Computed values

At the the RPA on the spins' coupling (on r2SCAN+U's orbitals) level, CuCrF8 [Cmcm] shows a lead of parallel spins by the RPA of -25 meV per magnetic atom.